Computed values

| Crystal | Space group | Functional | Result |
|---|---|---|---|
| C13H11ClO3 | No. 4 | r2SCAN+rVV10 | 44 component of the elastic stiffness tensor in Voigt notation 12.6 GPa; 55 component of the elastic stiffness tensor in Voigt notation 9.6 GPa; 66 component of the elastic stiffness tensor in Voigt notation 4.8 GPa; 15 component of the elastic stiffness tensor in Voigt notation 3.7 GPa; 25 component of the elastic stiffness tensor in Voigt notation -2.0 GPa; 35 component of the elastic stiffness tensor in Voigt notation 1.8 GPa |
| NbBi2 | No. 12 | r2SCAN+rVV10 | mean Bader effective charge QB of Nb 0.83 e; mean Bader effective charge QB of Bi -0.41 e |
| Tl4Ta2S11 | No. 2 | r2SCAN+rVV10 shifted to the HSE06 gap | calculated E_onset − Eg 0.07 eV; E_onset (direct absorption, α = 10/μm) 2.62 eV; coefficient of direct absorption for 589 nm light 0.00 per μm; photovoltaic efficiency limit of a 0.5 μm film from direct optical transitions 17.5 % |
| KCuHgS2 | P2/c | r2SCAN+rVV10 | ΔHf -0.62 eV atom⁻¹ |